Calculated properties

According to PBEsol, Tb6OsIr (P21/m) has a unit cell volume of 412.2 Å³ and a number of formula units Z of 2.
According to r2SCAN, RbKZnSn (P2_1/m, monoclinic) has a unit cell volume of 298.9 Å³ and a number of formula units Z of 2.